MnCoPd2Fe8 (I4mm) by DFT-HSE06 -> calculated VBM–CBM gap 0.00 eV